Calculated properties

| Compound | Symmetry | Functional | States at Fermi level with spin-orbit coupling [per eV per atom] |
|---|---|---|---|
| Sc2Rh3Au3 | Pmmm | DFT (r2SCAN) | 0.82 |
| Au6GaGe2 | C2/m, no. 12 | DFT (r2SCAN) | 0.38 |
| TiPd14Sn | P4/mmm, no. 123 | DFT (r2SCAN) | 0.87 |
| Ca2Pt6As | C2/m | DFT (r2SCAN) | 0.49 |